Computed values

With r²SCAN, we obtain for RhPd6Pt5 (space group Immm) a volume of 15.0 Å³ per atom.
Calculations on KVMoF₆ (space group #149) with r2SCAN+U yield a mean Bader basin volume (K) of 20.3 Å³, a mean Bader basin volume (V) of 10.6 Å³, a mean Bader basin volume (Mo) of 13.1 Å³ and a mean Bader basin volume (F) of 16.1 Å³.
With r²SCAN, we obtain for Be in an interstitial position (Beᵢ) in zinc-blende cadmium sulphide (space group #216) a binding energy of one added Be atom of -2.56 eV, a volume that one added Be atom takes up of 25.5 Å³ and a change of the cell's net moment with one Be atom added of 0.00 μB.
With HSE06+D3, we obtain for Eu (space group Im-3m) (remark: in the listed cell's axes, as a mean over any domains of the calculated Cmme structure) an elastic constant C11 of 20.8 GPa, an elastic constant C12 of 10.5 GPa, an elastic constant C13 of 10.5 GPa, an elastic constant C33 of 20.8 GPa, an elastic constant C44 of 17.7 GPa and an elastic constant C66 of 17.7 GPa.
With r2SCAN+rVV10, we obtain for CH₆ClN₂NaO₂ (space group #31) an electrons per atom (filled shells, H 1s) of 0.4, a band centre from the valence band top (filled shells, H 1s) of -6.84 eV, an electrons per atom (filled shells, Cl 3p) of 5.7 and a band centre from the valence band top (filled shells, Cl 3p) of -0.88 eV.
Calculations on Mg3Zn2Ga (space group P4/mmm) with r²SCAN yield an energy of formation of -0.08 eV per atom.
Calculations on beryllium sulphide (space group #164) with r2SCAN+rVV10 shifted to the HSE06 gap yield a refractive index at long wavelengths of 2.15, an electronic permittivity of 4.60, a refractive index at 589 nm of 2.20, a birefringence at long wavelengths of 0.023, a birefringence at 589 nm of 0.024 and a Abbe number of 33.
With HSE06 + SOC, we obtain for electron carriers in BaPb (space group #63) a highest power factor over relaxation time (300 K) of 0.57 ×10¹⁰ W/(m K² s), a highest power factor over relaxation time (600 K) of 4.3 ×10¹⁰ W/(m K² s) and a highest power factor over relaxation time (900 K) of 9.5 ×10¹⁰ W/(m K² s).